| crystal | symmetry | method | remark | result |
|---|---|---|---|---|
| Sb4Se3 | #166 | r²SCAN + SOC | The undoped crystal's own electrons and holes change the coefficient by 10 μV/K or more up to 10¹⁹ per cm³ at 300 K, up to 10²⁰ at 600 K and up to 10²⁰ at 900 K, and the second set's often at heavier doping and lower temperature too. Those values, of which some even have their sign reversed, hang on the gap, and on giving electrons and holes the same relaxation time. r2SCAN usually makes a gap too narrow. HSE06 gives these bands a gap of 0.04 eV | undoped Seebeck coefficient at room temperature in the density-of-states scattering model 113 uV/K; undoped Seebeck coefficient at 600 K in the density-of-states scattering model 68 uV/K; undoped Seebeck coefficient at 900 K in the density-of-states scattering model 42 uV/K |
| RhSbS4 | #12 | r²SCAN + SOC | The undoped crystal's own electrons and holes change the coefficient by 10 μV/K or more up to 10¹⁸ per cm³ at 900 K, and the second set's often at heavier doping and lower temperature too. Those values hang on the gap, and on giving electrons and holes the same relaxation time. r2SCAN usually makes a gap too narrow. HSE06 gives these bands a gap of 1.69 eV | undoped Seebeck coefficient at 600 K in the density-of-states scattering model 76 uV/K; undoped Seebeck coefficient at 900 K in the density-of-states scattering model 18 uV/K |
| SnInTe | #166 | r²SCAN + SOC | The undoped crystal's own electrons and holes change the coefficient by 10 μV/K or more up to 10¹⁸ per cm³ at 300 K, up to 10¹⁹ at 600 K and up to 10¹⁹ at 900 K, and the second set's often at heavier doping and lower temperature too. Those values, of which some even have their sign reversed, hang on the gap, and on giving electrons and holes the same relaxation time. r2SCAN usually makes a gap too narrow. HSE06 gives these bands a gap of 0.20 eV | undoped Seebeck coefficient at room temperature in the density-of-states scattering model -74 uV/K; undoped Seebeck coefficient at 600 K in the density-of-states scattering model -51 uV/K; undoped Seebeck coefficient at 900 K in the density-of-states scattering model -47 uV/K |
| Bi2Mg2Yb | #164 | r²SCAN + SOC | The undoped crystal's own electrons and holes change the coefficient by 10 μV/K or more up to 10²¹ per cm³ at 300 K, up to 10²¹ at 600 K and up to 10²¹ at 900 K, and the second set's often at heavier doping and lower temperature too. Those values, of which some even have their sign reversed, hang on the overlap, and on giving electrons and holes the same relaxation time. r2SCAN can close a real gap; The holes are so heavy that they may hop rather than move in bands, which the calculation assumes | undoped Seebeck coefficient at room temperature in the density-of-states scattering model -70 uV/K; undoped Seebeck coefficient at 600 K in the density-of-states scattering model -54 uV/K; undoped Seebeck coefficient at 900 K in the density-of-states scattering model -54 uV/K |
| K2Sn2S5 | C2/c | r²SCAN + SOC | - | undoped Seebeck coefficient at 900 K in the density-of-states scattering model -914 uV/K |
| chalcopyrite AlAgTe2 | - | r²SCAN + SOC | - | undoped Seebeck coefficient at 900 K in the density-of-states scattering model -879 uV/K |
| Mo2Sr3N6 | #44 | r²SCAN + SOC | The undoped crystal's own electrons and holes change the coefficient by 10 μV/K or more up to 10¹⁸ per cm³ at 900 K, and the second set's often at heavier doping and lower temperature too. Those values hang on the gap, and on giving electrons and holes the same relaxation time. r2SCAN usually makes a gap too narrow. HSE06 gives these bands a gap of 2.00 eV | undoped Seebeck coefficient at 900 K in the density-of-states scattering model -756 uV/K |
| sulphotsumoite (Bi3Te2S) | - | HSE06 + SOC | - | undoped Seebeck coefficient at room temperature in the density-of-states scattering model 79 uV/K; undoped Seebeck coefficient at 600 K in the density-of-states scattering model 42 uV/K |
| In3GaF6 | Fmmm | HSE06 + SOC | - | undoped Seebeck coefficient at 900 K in the density-of-states scattering model -433 uV/K |
| TlPt2S3 | P-3m1 | HSE06 + SOC | - | undoped Seebeck coefficient at 900 K in the density-of-states scattering model -180 uV/K |
| Pt2TeSe3 | #12 | r²SCAN + SOC | The undoped crystal's own electrons and holes change the coefficient by 10 μV/K or more up to 10²⁰ per cm³ at 300 K, up to 10²⁰ at 600 K and up to 10²¹ at 900 K, and the second set's often at heavier doping and lower temperature too. Those values, of which some even have their sign reversed, hang on the gap, and on giving electrons and holes the same relaxation time. r2SCAN usually makes a gap too narrow. HSE06 gives these bands a gap of 0.30 eV | undoped Seebeck coefficient at room temperature in the density-of-states scattering model -155 uV/K; undoped Seebeck coefficient at 600 K in the density-of-states scattering model -98 uV/K; undoped Seebeck coefficient at 900 K in the density-of-states scattering model -75 uV/K |
| HgAg2GeTe2S2 | #5 | r²SCAN + SOC | The undoped crystal's own electrons and holes change the coefficient by 10 μV/K or more up to 10¹⁹ per cm³ at 600 K and up to 10²⁰ at 900 K, and the second set's often at heavier doping and lower temperature too. Those values, of which some even have their sign reversed, hang on the gap, and on giving electrons and holes the same relaxation time. r2SCAN usually makes a gap too narrow. HSE06 gives these bands a gap of 0.75 eV | undoped Seebeck coefficient at room temperature in the density-of-states scattering model -548 uV/K; undoped Seebeck coefficient at 600 K in the density-of-states scattering model -274 uV/K; undoped Seebeck coefficient at 900 K in the density-of-states scattering model -176 uV/K |
| kesterite-type ZnAg2GeSe4 | - | HSE06 + SOC | - | undoped Seebeck coefficient at 900 K in the density-of-states scattering model -680 uV/K |
| Y2GeTaN5 | #36 | r²SCAN + SOC | The undoped crystal's own electrons and holes change the coefficient by 10 μV/K or more up to 10¹⁸ per cm³ at 600 K and up to 10¹⁹ at 900 K, and the second set's often at heavier doping and lower temperature too. Those values, of which some even have their sign reversed, hang on the gap, and on giving electrons and holes the same relaxation time. r2SCAN usually makes a gap too narrow. HSE06 gives these bands a gap of 1.14 eV | undoped Seebeck coefficient at room temperature in the density-of-states scattering model -716 uV/K; undoped Seebeck coefficient at 600 K in the density-of-states scattering model -434 uV/K; undoped Seebeck coefficient at 900 K in the density-of-states scattering model -337 uV/K |
| LiBaGe2 | Pnma | r²SCAN + SOC | The undoped crystal's own electrons and holes change the coefficient by 10 μV/K or more up to 10²¹ per cm³ at 300 K, up to 10²¹ at 600 K and up to 10²¹ at 900 K, and the second set's often at heavier doping and lower temperature too. Those values hang on the overlap, and on giving electrons and holes the same relaxation time. r2SCAN can close a real gap. HSE06 gives these bands no gap | undoped Seebeck coefficient at room temperature in the density-of-states scattering model 17 uV/K; undoped Seebeck coefficient at 600 K in the density-of-states scattering model 20 uV/K; undoped Seebeck coefficient at 900 K in the density-of-states scattering model 17 uV/K |
| In4HgP4S | #160 | HSE06 + SOC | - | undoped Seebeck coefficient at 600 K in the density-of-states scattering model -966 uV/K; undoped Seebeck coefficient at 900 K in the density-of-states scattering model -639 uV/K |
| Cu2CdGeSe2S2 | C2 | HSE06 + SOC | - | undoped Seebeck coefficient at 600 K in the density-of-states scattering model -988 uV/K; undoped Seebeck coefficient at 900 K in the density-of-states scattering model -654 uV/K |
| ZnCu2SiTe2S2 | #5 | HSE06 + SOC | - | undoped Seebeck coefficient at 900 K in the density-of-states scattering model -855 uV/K |
| Cd2TeS | #115 | HSE06 + SOC | - | undoped Seebeck coefficient at 600 K in the density-of-states scattering model -945 uV/K; undoped Seebeck coefficient at 900 K in the density-of-states scattering model -653 uV/K |
| AlAgGeSe4 | #82 | r²SCAN + SOC | - | undoped Seebeck coefficient at 900 K in the density-of-states scattering model -975 uV/K |
| Ca2Pd2Ge | Fdd2 | HSE06 + SOC | - | undoped Seebeck coefficient at room temperature in the density-of-states scattering model 45 uV/K; undoped Seebeck coefficient at 600 K in the density-of-states scattering model 62 uV/K; undoped Seebeck coefficient at 900 K in the density-of-states scattering model 55 uV/K |